- Li3Sr3SbP2 (space group P-62m, no. 189): GGA-PBE total magnetic moment 0.00 μB/formula unit
- Cr(SH)S (space group R3m): r2SCAN+rVV10 total magnetic moment per formula unit 0.00 μB
- Co6IrPt (space group P4/mmm, no. 123): DFT-LDA (remark: another spin order may be lower) net magnetic moment 10.06 μB/formula unit
- SrCaScRuO6 (space group R3, no. 146): PW91 (remark: another spin order may be lower) total spin moment 3.00 μB per formula unit
- CuMn2SnO6 (space group R3, no. 146): mBEEF (remark: another spin order may be lower) net moment 7.59 μB/formula unit
- AuBe5-type ZrNi5 (space group F-43m, no. 216): vdW-DF2 magnetic moment 0.34 μB/formula unit
- Tm3O3(BO3) (space group P21/m): GGA-PBE (remark: 4f moments left out) net moment per formula unit 0.00 μB
- K3BaRhO5 (space group P1, no. 1): r2SCAN meta-GGA total spin moment 0.00 μB/formula unit
- MnFePd3Ni3 (space group P4mm, no. 99): DFT-LDA (remark: another spin order may be lower) magnetic moment 9.25 μB per formula unit
- NbMoMn3P5 (space group Pmn2_1, no. 31): r2SCAN+rVV10 (remark: the magnetic order is undecided) net moment 0.00 μB/formula unit
- Cu16Cd7NiSn8S32 (space group Fmm2, no. 42): r2SCANh (remark: the magnetic order is undecided) total magnetic moment 2.00 μB per formula unit
- Mg2FeO2(BO3) (space group Pbam): r2SCAN+U total magnetic moment per formula unit 0.00 μB
- Ca2RhCu3 (space group R-3m): r2SCAN meta-GGA total magnetic moment per formula unit 0.00 μB
- iron(III) tantalate (FeTaO4) (space group Cmmm, no. 65): LDA+U (remark: not the ground state) net magnetic moment 5.00 μB per formula unit
- Cu5Al3F24 (space group P2/m, no. 10): r2SCAN+U (remark: the magnetic order is undecided) net moment 2.00 μB/formula unit
- CaGd3Si8 (space group R32): PBE+U (remark: another spin order may be lower) magnetic moment per formula unit 22.9 μB